Calculated properties

Crystal, Space group, Functional, Result
BaAs4O6S, P6/mmm, optB86b-vdW, volume of the conventional unit cell 196.0 Å³; number of atoms in the cell 12
rhombohedral In(IO3)3, R-3, r2SCAN+rVV10, "cell volume (hexagonal axes, 78 atoms) 1150 Å³; volume per atom 14.75 Å³"
rock-salt TaC, Fm-3m, SCAN, unit cell volume (Z = 4) 87.89 Å³
tetragonal TaRu2Pd, P4/mmm, DFT-r2SCAN, conventional cell volume (4 atoms) 58.60 Å³
tetragonal La4CoAg3, P4/mmm, DFT-r2SCAN, unit cell volume 211.8 Å³; number of formula units Z 1
orthorhombic YSc3Sb4, Cmmm, r2SCAN+rVV10, unit cell volume 420.2 Å³; number of atoms in the cell 16
tetragonal Zn26AuO27, I4/mmm, r2SCANh, cell volume V 1058 Å³; number of formula units Z 2
cubic Li3Sb, Fm-3m, DFT-PBEsol, unit cell volume 273.5 Å³; number of formula units Z 4
K2GeClBr3, Immm, DFT-HSE06, unit cell volume 477.4 Å³; number of atoms in the cell 14
Tl3In2Br5, C2/m, r2SCAN+rVV10, conventional cell volume 712.8 Å³; number of formula units Z 2
L12 Pt3Ag, -, MACE-MPA-0 (machine-learned potential), volume of the unit cell 63.54 Å³; number of atoms in the cell 4; volume per atom 15.89 Å³
trigonal CsRb2Br3, P-3m1, DFT (LDA), cell volume V (Z = 1) 233.9 Å³
cubic HfPtCuIn, F-43m, DFT-r2SCAN, unit cell volume (Z = 4) 270.7 Å³
triclinic MgAuScSiS4, P-1, r2SCAN+rVV10, unit cell volume 1623 Å³; number of formula units Z 10
trigonal Pt3Pd2Cu, P-3m1, DFT (LDA), cell volume V 83.79 Å³; number of atoms in the cell 6
tetragonal DyCuOSe, P4/nmm, DFT-r2SCAN, unit cell volume (Z = 2) 130.1 Å³; volume per atom 16.26 Å³